Compound	Symmetry	Functional	Result
NaAlW2O8	P-3m1	AM05	volume of the unit cell (12 atoms) 173.8 Å³
N₅Ti₃Zr₂	C2/m	DFT-PBEsol	volume of the unit cell (20 atoms) 207.6 Å³; volume per atom 10.38 Å³
CaRuO2S	P4/mmm	SevenNet-l3i5 (machine-learned potential)	volume of the unit cell 74.86 Å³; number of atoms in the cell 5
ilmenite-type zinc metastannate	R3̄	DFT-PBE	volume of the unit cell (hexagonal axes, Z = 6) 361.4 Å³
InPb₂Se₅Y	Cmc2₁	MACE-MPA-0 (machine-learned potential)	volume of the unit cell 1072 Å³; number of atoms in the cell 36
Ba₂Cu₃O₇Pr	Pmmm	DFT-PBEsol	volume of the unit cell (Z = 1) 172.3 Å³; volume per atom 13.25 Å³
InGaAl8As4Sb6	Pm	PET-MAD-S 1.6 (machine-learned potential)	volume of the unit cell (20 atoms) 544.4 Å³
FeGa₈Sc₂	P4/mmm	DFT-r2SCAN	volume of the unit cell (Z = 1) 180.3 Å³; volume per atom 16.39 Å³
Na2Rb2SSe	P4mm	DFT-r2SCAN	volume of the unit cell (6 atoms) 195.5 Å³
Sc8Ti9WB36	R-3m	DFT-PBEsol	volume of the unit cell (hexagonal axes) 1448 Å³; number of formula units Z 3
Ti4Au4AlIn3	Imm2	DFT-HSE06	volume of the unit cell 428.9 Å³; number of formula units Z 2
BPH5Br	Cmc21	rev-vdW-DF2	volume of the unit cell 444.1 Å³; number of atoms in the cell 32; volume per atom 13.88 Å³
GeSc₂Te₄	C2/m	r2SCAN+rVV10	volume of the unit cell 412.6 Å³; number of atoms in the cell 14
HfN₃TiZr	P6̄m2	DFT-r2SCAN	volume of the unit cell (Z = 2) 133.0 Å³; volume per atom 11.08 Å³
S₃Se₂Zn₅	R3m	PET-MAD-S 1.6 (machine-learned potential)	volume of the unit cell (hexagonal axes) 624.6 Å³; number of formula units Z 3
rock-salt SrO	Fm-3m	DFT-HSE06	volume of the unit cell 137.0 Å³; number of atoms in the cell 8
potassium trimolybdate	C2/c	DFT-HSE06	volume of the unit cell 1024 Å³; number of atoms in the cell 60
C7H3F2As	P21/m	rVV10	volume of the unit cell (Z = 2) 340.3 Å³
Ir₂Pt₄W	C2/m	DFT-r2SCAN	volume of the unit cell 209.9 Å³; number of formula units Z 2; volume per atom 14.99 Å³
BaCl₈Sr₃	Pm3̄m	PET-OMAD-S (machine-learned potential)	volume of the unit cell (12 atoms) 342.3 Å³; volume per atom 28.52 Å³
Ge₄S₅Zn	P3m1	r2SCAN+rVV10	volume of the unit cell 204.0 Å³; number of formula units Z 1; volume per atom 20.40 Å³
Al₂N₃Y	Immm	DFT-PBE	volume of the unit cell 129.5 Å³; number of formula units Z 2
Sc2PCl2Br	P2/m	PET-OMat-S+D3(BJ) (machine-learned potential)	volume of the unit cell 324.7 Å³; number of formula units Z 2
CdCrSn	P4/nmm	rVV10	volume of the unit cell 128.9 Å³; number of atoms in the cell 6
C₃Hf₂Zr	I4/mmm	DFT-PBEsol	volume of the unit cell (12 atoms) 148.7 Å³; volume per atom 12.39 Å³
La3Cu	Pnma	DFT-r2SCAN	volume of the unit cell 503.6 Å³; number of atoms in the cell 16; volume per atom 31.48 Å³
As₂B₅P₃	R3m	GFN1-xTB (tight binding)	volume of the unit cell (hexagonal axes) 372.0 Å³; number of atoms in the cell 30
AuCa₂Zn₅	Cmcm	DFT-r2SCAN	volume of the unit cell 626.2 Å³; number of formula units Z 4; volume per atom 19.57 Å³
CuPt-ordered AsGa₂P	R3m	PBE+D3	volume of the unit cell (hexagonal axes) 264.0 Å³; number of formula units Z 3
MoNbS₂Se₂	P6̄m2	r2SCAN+D3(BJ)	volume of the unit cell (Z = 1) 119.2 Å³; volume per atom 19.87 Å³
Pb2BiTaO6	P4/mmm	SevenNet-0 (machine-learned potential)	volume of the unit cell (10 atoms) 156.9 Å³; volume per atom 15.69 Å³
VFe2Al	Fm-3m	TPSS	volume of the unit cell (Z = 4) 181.4 Å³